Computed values

Calculations on cubic Y12Ni6Au in Im-3, no. 204 with DFT (r2SCAN) yield a field gradient Vzz (Au) of 0.00 ×10²¹ V/m².

With DFT (r2SCAN), we obtain for Mg6ZnSb in Amm2 a field gradient Vzz (Zn) of -3.32 ×10²¹ V/m², a field gradient's asymmetry (Zn) of 0.73, a quadrupole coupling size (Zn) of 9.78 MHz, a highest NQR line (Zn) of 2.71 MHz, a field gradient Vzz (Sb) of 7.31 ×10²¹ V/m² and a field gradient's asymmetry (Sb) of 0.66.

With DFT (r2SCAN), we obtain for La3Ag2Zn7 in R-3m a field gradient Vzz (Ag) of -5.27 ×10²¹ V/m² and a field gradient's asymmetry (Ag) of 0.00.

With DFT (r2SCAN), we obtain for TiTa5Nb4 in C2/m a field gradient Vzz (Ti) of -0.76 ×10²¹ V/m², a field gradient's asymmetry (Ti) of 0.87, a quadrupole coupling size (Ti) of 4.54 MHz and a highest NQR line (Ti) of 0.895 MHz.

With DFT (r2SCAN), we obtain for V3S in P42/nbc a field gradient Vzz (S) of 2.09 ×10²¹ V/m², a field gradient's asymmetry (S) of 0.58, a quadrupole coupling size (S) of 3.50 MHz and a highest NQR line (S) of 1.85 MHz.

Calculations on hexagonal MnAl5 in P-62m, no. 189 with DFT (r2SCAN) yield a field gradient Vzz (Mn) of -0.95 ×10²¹ V/m², a field gradient's asymmetry (Mn) of 0.04, a quadrupole coupling size (Mn) of 7.56 MHz and a highest NQR line (Mn) of 2.27 MHz.

With r2SCAN+rVV10, we obtain for tetragonal La4BiTe7 in P-4m2, no. 115 a field gradient Vzz (Bi) of -110 ×10²¹ V/m², a field gradient's asymmetry (Bi) of 0.00, a quadrupole coupling size (Bi) of 1121 MHz and a highest NQR line (Bi) of 187 MHz.

With DFT (r2SCAN), we obtain for monoclinic Mg2VAu8 in C2/m, no. 12 a field gradient Vzz (Mg) of 0.49 ×10²¹ V/m², a quadrupole coupling size (Mg) of 2.37 MHz and a highest NQR line (Mg) of 0.711 MHz.

With DFT (r2SCAN), we obtain for monoclinic La3CoGe3 in C2/m, no. 12 a field gradient Vzz (Co) of -4.99 ×10²¹ V/m², a field gradient's asymmetry (Co) of 0.40, a quadrupole coupling size (Co) of 50.7 MHz and a highest NQR line (Co) of 10.7 MHz.

Calculations on rhombohedral La12ScCo7 in R-3, no. 148 with DFT (r2SCAN) yield a field gradient Vzz (Sc) of 3.77 ×10²¹ V/m², a field gradient's asymmetry (Sc) of 0.00, a quadrupole coupling size (Sc) of 20.1 MHz and a highest NQR line (Sc) of 4.30 MHz.

With DFT (r2SCAN), we obtain for cubic perovskite PbZrO3 a field gradient Vzz (Pb) of 0.00 ×10²¹ V/m², a field gradient Vzz (Zr) of 0.00 ×10²¹ V/m², a field gradient Vzz (O) of -3.09 ×10²¹ V/m², a field gradient's asymmetry (O) of 0.00, a quadrupole coupling size (O) of 1.91 MHz and a highest NQR line (O) of 0.574 MHz.

With r2SCAN+rVV10, we obtain for KTlZnI4 in P21/m a field gradient Vzz (K) of 0.73 ×10²¹ V/m², a field gradient's asymmetry (K) of 0.90, a quadrupole coupling size (K) of 1.07 MHz, a highest NQR line (K) of 0.604 MHz, a field gradient Vzz (Tl) of -4.19 ×10²¹ V/m² and a field gradient's asymmetry (Tl) of 0.45.

With r2SCAN+rVV10, we obtain for rhombohedral Cs2KAg3As2 in R-3m, no. 166 a field gradient Vzz (Cs) of 4.77 ×10²¹ V/m², a field gradient's asymmetry (Cs) of 0.00, a quadrupole coupling size (Cs) of 0.396 MHz, a highest NQR line (Cs) of 0.085 MHz, a field gradient Vzz (K) of -0.93 ×10²¹ V/m² and a field gradient's asymmetry (K) of 0.00.

Calculations on monoclinic Ag2ZnSnTe3S in Cm, no. 8 with r2SCAN+rVV10 yield a field gradient Vzz (Sn) of 3.48 ×10²¹ V/m², a field gradient's asymmetry (Sn) of 0.85, a field gradient Vzz (S) of 10.3 ×10²¹ V/m², a field gradient's asymmetry (S) of 0.62, a quadrupole coupling size (S) of 17.3 MHz and a highest NQR line (S) of 9.19 MHz.

Calculations on triclinic C18H8N4Se2Te2 in P-1, no. 2 with r2SCAN+rVV10 yield a field gradient Vzz (Te) of 59.0 ×10²¹ V/m², a field gradient's asymmetry (Te) of 0.96, a field gradient Vzz (Se) of -38.8 ×10²¹ V/m² and a field gradient's asymmetry (Se) of 0.91.

With DFT (r2SCAN), we obtain for monoclinic Ba6Au3Br2 in C2/m, no. 12 a field gradient Vzz (Br) of -0.87 ×10²¹ V/m², a field gradient's asymmetry (Br) of 0.04, a quadrupole coupling size (Br) of 6.48 MHz and a highest NQR line (Br) of 3.24 MHz.

Calculations on GdCuAl in P-62m with DFT (r2SCAN) yield a field gradient Vzz (Gd) of 3.76 ×10²¹ V/m², a field gradient's asymmetry (Gd) of 0.56, a quadrupole coupling size (Gd) of 116 MHz, a highest NQR line (Gd) of 60.7 MHz, a field gradient Vzz (Al) of 0.76 ×10²¹ V/m² and a field gradient's asymmetry (Al) of 0.34.

Calculations on tetragonal Ni5AlSb in P4/mmm, no. 123 with DFT (r2SCAN) yield a field gradient Vzz (Al) of -0.73 ×10²¹ V/m², a field gradient's asymmetry (Al) of 0.00, a quadrupole coupling size (Al) of 2.60 MHz, a highest NQR line (Al) of 0.779 MHz, a field gradient Vzz (Sb) of -6.92 ×10²¹ V/m² and a field gradient's asymmetry (Sb) of 0.00.

With DFT (r2SCAN), we obtain for trigonal BaAg2S2 in P-3m1, no. 164 a field gradient Vzz (Ag) of 0.82 ×10²¹ V/m², a field gradient's asymmetry (Ag) of 0.00, a field gradient Vzz (Ba) of -1.80 ×10²¹ V/m², a field gradient's asymmetry (Ba) of 0.00, a quadrupole coupling size (Ba) of 10.3 MHz and a highest NQR line (Ba) of 5.14 MHz.

Calculations on hexagonal Nd4MnOSe6 in P6_3mc, no. 186 with DFT (r2SCAN) yield a field gradient Vzz (Mn) of 0.48 ×10²¹ V/m², a field gradient's asymmetry (Mn) of 0.00, a quadrupole coupling size (Mn) of 3.85 MHz, a highest NQR line (Mn) of 1.15 MHz, a field gradient Vzz (O) of 1.03 ×10²¹ V/m² and a field gradient's asymmetry (O) of 0.00.

Calculations on monoclinic Hf4Nb2In3C3 in C2/c, no. 15 with DFT (r2SCAN) yield a field gradient Vzz (Nb) of 5.28 ×10²¹ V/m², a field gradient's asymmetry (Nb) of 0.25, a quadrupole coupling size (Nb) of 40.8 MHz and a highest NQR line (Nb) of 6.77 MHz.

Calculations on Li5Ni4MnO10 in P-1 with r2SCAN+U yield a field gradient Vzz (Mn) of -2.68 ×10²¹ V/m², a field gradient's asymmetry (Mn) of 0.81, a quadrupole coupling size (Mn) of 21.4 MHz and a highest NQR line (Mn) of 5.83 MHz.

Calculations on monoclinic Na3LiHf2Te6 in C2/m, no. 12 with r2SCAN+rVV10 yield a field gradient Vzz (Li) of -0.013 ×10²¹ V/m², a field gradient's asymmetry (Li) of 0.20, a quadrupole coupling size (Li) of 0.013 MHz, a highest NQR line (Li) of 0.006 MHz, a field gradient Vzz (Hf) of -2.54 ×10²¹ V/m² and a field gradient's asymmetry (Hf) of 0.03.

Calculations on Ba2AgGe3 in Fmmm with DFT (r2SCAN) yield a field gradient Vzz (Ag) of 14.5 ×10²¹ V/m² and a field gradient's asymmetry (Ag) of 0.06.

With DFT (r2SCAN), we obtain for La4AgC in C2/c a field gradient Vzz (Ag) of -5.87 ×10²¹ V/m², a field gradient's asymmetry (Ag) of 0.39, a field gradient Vzz (C) of -0.79 ×10²¹ V/m² and a field gradient's asymmetry (C) of 0.02.

Calculations on YZr2Fe in Immm with DFT (r2SCAN) yield a field gradient Vzz (Y) of 6.12 ×10²¹ V/m², a field gradient's asymmetry (Y) of 0.91, a field gradient Vzz (Zr) of 7.11 ×10²¹ V/m², a field gradient's asymmetry (Zr) of 0.65, a quadrupole coupling size (Zr) of 30.3 MHz and a highest NQR line (Zr) of 8.49 MHz.

Calculations on C10H8N4O2 in P21/c with r2SCAN+rVV10 yield a field gradient Vzz (O) of 15.8 ×10²¹ V/m², a field gradient's asymmetry (O) of 0.27, a quadrupole coupling size (O) of 9.78 MHz and a highest NQR line (O) of 2.89 MHz.

With r2SCAN+U, we obtain for rhombohedral Fe3Nb(PO4)6 in R3, no. 146 a field gradient Vzz (Nb) of 1.20 ×10²¹ V/m², a field gradient's asymmetry (Nb) of 0.00, a quadrupole coupling size (Nb) of 9.31 MHz and a highest NQR line (Nb) of 1.55 MHz.

With DFT (r2SCAN), we obtain for monoclinic La3Ge2S8Cl in C2/c, no. 15 a field gradient Vzz (Ge) of -2.27 ×10²¹ V/m², a field gradient's asymmetry (Ge) of 0.13, a quadrupole coupling size (Ge) of 10.7 MHz, a highest NQR line (Ge) of 1.79 MHz, a field gradient Vzz (Cl) of -5.21 ×10²¹ V/m² and a field gradient's asymmetry (Cl) of 0.13.

With DFT (r2SCAN), we obtain for orthorhombic SrGa2Ge in Pnma, no. 62 a field gradient Vzz (Sr) of -1.56 ×10²¹ V/m², a field gradient's asymmetry (Sr) of 0.91, a quadrupole coupling size (Sr) of 11.5 MHz, a highest NQR line (Sr) of 1.79 MHz, a field gradient Vzz (Ge) of 5.86 ×10²¹ V/m² and a field gradient's asymmetry (Ge) of 0.23.

Calculations on hexagonal ZrMnSn in P6_3/mmc, no. 194 with DFT (r2SCAN) yield a field gradient Vzz (Zr) of -6.38 ×10²¹ V/m², a field gradient's asymmetry (Zr) of 0.00, a quadrupole coupling size (Zr) of 27.1 MHz, a highest NQR line (Zr) of 8.14 MHz, a field gradient Vzz (Mn) of 4.12 ×10²¹ V/m² and a field gradient's asymmetry (Mn) of 0.00.

With DFT (r2SCAN), we obtain for hexagonal Mn3AlC2 in P6_3/mmc, no. 194 a field gradient Vzz (Al) of -2.72 ×10²¹ V/m², a field gradient's asymmetry (Al) of 0.00, a quadrupole coupling size (Al) of 9.65 MHz, a highest NQR line (Al) of 2.89 MHz, a field gradient Vzz (C) of 0.65 ×10²¹ V/m² and a field gradient's asymmetry (C) of 0.00.